Calculated properties

r²SCAN run on CaNi2Cu10 (Fmmm) finished: main component V_zz of the EFG tensor at Ca = -0.75 ×10²¹ V/m², EFG asymmetry parameter η at the Ca site = 0.10, magnitude of the Ca quadrupole coupling constant = 0.743 MHz, frequency of the uppermost Ca NQR line = 0.159 MHz, main component V_zz of the EFG tensor at Ni = -1.86 ×10²¹ V/m², EFG asymmetry parameter η at the Ni site = 0.76
r²SCAN run on LaMg3Ag2 (C2/m) finished: main component V_zz of the EFG tensor at La = 3.30 ×10²¹ V/m², EFG asymmetry parameter η at the La site = 0.03, magnitude of the La quadrupole coupling constant = 16.4 MHz, frequency of the uppermost La NQR line = 3.52 MHz
r²SCAN+rVV10 run on ordered HgBr₀.₅Cl₀.₅ (I4mm, No. 107) finished: main component V_zz of the EFG tensor at Br = 24.7 ×10²¹ V/m², EFG asymmetry parameter η at the Br site = 0.00, magnitude of the Br quadrupole coupling constant = 185 MHz, frequency of the uppermost Br NQR line = 92.3 MHz, main component V_zz of the EFG tensor at Cl = 12.7 ×10²¹ V/m², EFG asymmetry parameter η at the Cl site = 0.00
r²SCAN+rVV10 run on AlSiTe₃ (P-31m, No. 162) finished: main component V_zz of the EFG tensor at Te = 35.3 ×10²¹ V/m², EFG asymmetry parameter η at the Te site = 0.30
r²SCAN run on TaON (I41md) finished: main component V_zz of the EFG tensor at Ta = 21.2 ×10²¹ V/m², EFG asymmetry parameter η at the Ta site = 0.22, magnitude of the Ta quadrupole coupling constant = 1627 MHz, frequency of the uppermost Ta NQR line = 347 MHz, main component V_zz of the EFG tensor at O = -1.72 ×10²¹ V/m², EFG asymmetry parameter η at the O site = 0.74
r²SCAN+rVV10 run on C₃₂H₃₂ClN₄O₄Ru₂ (I-4, No. 82) finished: main component V_zz of the EFG tensor at Cl = 11.4 ×10²¹ V/m², EFG asymmetry parameter η at the Cl site = 0.00, magnitude of the Cl quadrupole coupling constant = 22.6 MHz, frequency of the uppermost Cl NQR line = 11.3 MHz
r²SCAN run on AgCuLa₂Mg₄ (Amm2, No. 38) finished: main component V_zz of the EFG tensor at Cu = 5.94 ×10²¹ V/m², EFG asymmetry parameter η at the Cu site = 0.07, magnitude of the Cu quadrupole coupling constant = 31.6 MHz, frequency of the uppermost Cu NQR line = 15.8 MHz, main component V_zz of the EFG tensor at Ag = 13.3 ×10²¹ V/m², EFG asymmetry parameter η at the Ag site = 0.10
r²SCAN run on Al₂Cs₂O₁₀Si₃ (Fdd2, No. 43) finished: main component V_zz of the EFG tensor at Cs = 3.17 ×10²¹ V/m², EFG asymmetry parameter η at the Cs site = 0.39, magnitude of the Cs quadrupole coupling constant = 0.263 MHz, frequency of the uppermost Cs NQR line = 0.055 MHz, main component V_zz of the EFG tensor at Al = 0.29 ×10²¹ V/m², EFG asymmetry parameter η at the Al site = 0.98
r²SCAN+rVV10 run on C₁₄H₁₈BrNO₄S (P2₁, No. 4) finished: main component V_zz of the EFG tensor at N = -10.8 ×10²¹ V/m², EFG asymmetry parameter η at the N site = 0.15, magnitude of the N quadrupole coupling constant = 5.33 MHz, frequency of the uppermost N NQR line = 4.20 MHz, main component V_zz of the EFG tensor at S = 6.29 ×10²¹ V/m², EFG asymmetry parameter η at the S site = 0.28
r²SCAN run on B₇FMg₃O₁₃ (R3c, No. 161) finished: main component V_zz of the EFG tensor at Mg = 2.33 ×10²¹ V/m², EFG asymmetry parameter η at the Mg site = 0.55, magnitude of the Mg quadrupole coupling constant = 11.2 MHz, frequency of the uppermost Mg NQR line = 3.20 MHz, main component V_zz of the EFG tensor at F = -4.43 ×10²¹ V/m², EFG asymmetry parameter η at the F site = 0.00
r²SCAN run on LaMo₂O₉Sb (C2/c, No. 15) finished: main component V_zz of the EFG tensor at Sb = -40.2 ×10²¹ V/m², EFG asymmetry parameter η at the Sb site = 0.06, magnitude of the Sb quadrupole coupling constant = 528 MHz, frequency of the uppermost Sb NQR line = 158 MHz
r²SCAN+rVV10 run on Y6BiAs3P2 (C2/m) finished: main component V_zz of the EFG tensor at Bi = 5.33 ×10²¹ V/m², EFG asymmetry parameter η at the Bi site = 0.75, magnitude of the Bi quadrupole coupling constant = 54.4 MHz, frequency of the uppermost Bi NQR line = 8.65 MHz, main component V_zz of the EFG tensor at P = -0.31 ×10²¹ V/m², EFG asymmetry parameter η at the P site = 0.28
r²SCAN run on AlMn₂Zn (P4/mmm, No. 123) finished: main component V_zz of the EFG tensor at Mn = 3.41 ×10²¹ V/m², EFG asymmetry parameter η at the Mn site = 0.12, magnitude of the Mn quadrupole coupling constant = 27.2 MHz, frequency of the uppermost Mn NQR line = 8.14 MHz, main component V_zz of the EFG tensor at Zn = -3.57 ×10²¹ V/m², EFG asymmetry parameter η at the Zn site = 0.00
r²SCAN run on Li3TcH6 (Pnnm) finished: main component V_zz of the EFG tensor at Tc = -6.63 ×10²¹ V/m², EFG asymmetry parameter η at the Tc site = 0.97, magnitude of the Tc quadrupole coupling constant = 20.7 MHz, frequency of the uppermost Tc NQR line = 3.16 MHz
r²SCAN run on Cu₂MgMnS₄ (I-42m, No. 121) finished: main component V_zz of the EFG tensor at Cu = -0.01 ×10²¹ V/m², main component V_zz of the EFG tensor at Mg = 0.15 ×10²¹ V/m², EFG asymmetry parameter η at the Mg site = 0.00, magnitude of the Mg quadrupole coupling constant = 0.709 MHz, frequency of the uppermost Mg NQR line = 0.213 MHz, main component V_zz of the EFG tensor at Mn = -1.40 ×10²¹ V/m²
r²SCAN+rVV10 run on C₁₇H₁₅NO₄S (P-1, No. 2) finished: main component V_zz of the EFG tensor at N = -6.34 ×10²¹ V/m², EFG asymmetry parameter η at the N site = 0.87, magnitude of the N quadrupole coupling constant = 3.13 MHz, frequency of the uppermost N NQR line = 3.03 MHz, main component V_zz of the EFG tensor at S = 8.67 ×10²¹ V/m², EFG asymmetry parameter η at the S site = 0.27
r²SCAN run on Au₂GaSc₂ (P4/mbm, No. 127) finished: main component V_zz of the EFG tensor at Sc = 3.06 ×10²¹ V/m², EFG asymmetry parameter η at the Sc site = 0.82, magnitude of the Sc quadrupole coupling constant = 16.3 MHz, frequency of the uppermost Sc NQR line = 3.24 MHz, main component V_zz of the EFG tensor at Ga = 4.45 ×10²¹ V/m², EFG asymmetry parameter η at the Ga site = 0.00
r²SCAN run on CeGeHZn (P3m1, No. 156) finished: main component V_zz of the EFG tensor at Zn = 3.37 ×10²¹ V/m², EFG asymmetry parameter η at the Zn site = 0.00, magnitude of the Zn quadrupole coupling constant = 9.93 MHz, frequency of the uppermost Zn NQR line = 2.98 MHz, main component V_zz of the EFG tensor at Ge = -2.72 ×10²¹ V/m², EFG asymmetry parameter η at the Ge site = 0.01
r²SCAN run on CaGa₂Rh (Cmcm, No. 63) finished: main component V_zz of the EFG tensor at Ga = 7.61 ×10²¹ V/m², EFG asymmetry parameter η at the Ga site = 0.01, magnitude of the Ga quadrupole coupling constant = 31.5 MHz, frequency of the uppermost Ga NQR line = 15.7 MHz
r²SCAN run on Sr3Pd2Al4 (C2/m) finished: main component V_zz of the EFG tensor at Pd = -5.34 ×10²¹ V/m², EFG asymmetry parameter η at the Pd site = 0.36, magnitude of the Pd quadrupole coupling constant = 85.3 MHz, frequency of the uppermost Pd NQR line = 25.0 MHz
r²SCAN+rVV10 run on SbSe₆Sn₃ (P2₁/m, No. 11) finished: main component V_zz of the EFG tensor at Sb = 2.70 ×10²¹ V/m², EFG asymmetry parameter η at the Sb site = 0.80, magnitude of the Sb quadrupole coupling constant = 35.5 MHz, frequency of the uppermost Sb NQR line = 9.70 MHz
r²SCAN+rVV10 run on platinum(II) sulfate (Ibam, No. 72) finished: main component V_zz of the EFG tensor at S = 2.51 ×10²¹ V/m², EFG asymmetry parameter η at the S site = 0.14, magnitude of the S quadrupole coupling constant = 4.22 MHz, frequency of the uppermost S NQR line = 2.12 MHz, main component V_zz of the EFG tensor at O = 14.0 ×10²¹ V/m², EFG asymmetry parameter η at the O site = 0.71
r²SCAN run on AlLa₄Pd₃ (Pmm2, No. 25) finished: main component V_zz of the EFG tensor at Al = 1.62 ×10²¹ V/m², EFG asymmetry parameter η at the Al site = 0.60, magnitude of the Al quadrupole coupling constant = 5.73 MHz, frequency of the uppermost Al NQR line = 1.62 MHz
r²SCAN+U+rVV10 run on Ag3MnBr7 (Cm) finished: main component V_zz of the EFG tensor at Mn = 0.31 ×10²¹ V/m², EFG asymmetry parameter η at the Mn site = 0.20, magnitude of the Mn quadrupole coupling constant = 2.44 MHz, frequency of the uppermost Mn NQR line = 0.728 MHz